DFT results

orthorhombic SrNi4P2(110) slab in Cmmm, 14.9-Å-thick slab | DFT-r2SCAN | DOS near E_F (about ±0.2 eV): 0.786 states/eV per atom
tetragonal PtIrSi in P4/nmm, fixed PtNiSi cell | HISS+SOC | DOS near E_F (about ±0.2 eV): 0.296 states/eV per atom
cubic Zn2Al in Fm-3m | vdW-DF3-opt2 | DOS near E_F (about ±0.2 eV): 0.334 states/eV per atom | mean magnitude of the group velocity on the Fermi surface: 12.45 10⁵ m/s
Mn3Co4Pb in P4/mmm | WC | DOS near E_F (about ±0.2 eV): 0.811 states/eV per atom | DOS spin polarization near E_F: 74.05 % | largest on-site spin moment: 3.201 Bohr magnetons